DFT results

* perovskite potassium magnesium trifluoride (KMgF3): DFT-LDA wavenumber of the lowest-lying optical phonon at the Brillouin zone centre (negative if imaginary) 160.2 cm-1, mean linear expansion coefficient α at 300 K 15.98 ×10⁻⁶ K⁻¹, Gruneisen gamma at 300 K 1.445, constant-pressure heat capacity at 300 K 108.00 J/(mol K), standard entropy at 298.15 K 117.15 J/(mol K) [expt.: Grüneisen parameter 1.83 (thermodynamic, from αK_T/ρC_V)]
* InBP2 (P-4m2): GGA-PBEsol wavenumber of the lowest-lying optical phonon at the Brillouin zone centre (negative if imaginary) 114.7 cm-1, mean linear expansion coefficient α at 300 K 3.997 ×10⁻⁶ K⁻¹, Gruneisen gamma at 300 K 0.626, constant-pressure heat capacity at 300 K 80.80 J/(mol K), standard entropy at 298.15 K 89.84 J/(mol K)
* TiNbN2 (P-6m2): GGA-PBEsol wavenumber of the lowest-lying optical phonon at the Brillouin zone centre (negative if imaginary) 202.1 cm-1, mean linear expansion coefficient α at 300 K 5.522 ×10⁻⁶ K⁻¹, CTE perpendicular to c at 300 K 5.663 ×10⁻⁶ K⁻¹, CTE ∥ c at 300 K 5.239 ×10⁻⁶ K⁻¹, Gruneisen gamma at 300 K 1.632, constant-pressure heat capacity at 300 K 75.00 J/(mol K)
* ordered In$_{0.5}$Ga$_{0.5}$P (P3m1): GGA-PBEsol wavenumber of the lowest-lying optical phonon at the Brillouin zone centre (negative if imaginary) 60.08 cm-1, mean linear expansion coefficient α at 300 K 4.621 ×10⁻⁶ K⁻¹, CTE perpendicular to c at 300 K 4.819 ×10⁻⁶ K⁻¹, CTE ∥ c at 300 K 4.226 ×10⁻⁶ K⁻¹, Gruneisen gamma at 300 K 0.618, constant-pressure heat capacity at 300 K 44.70 J/(mol K)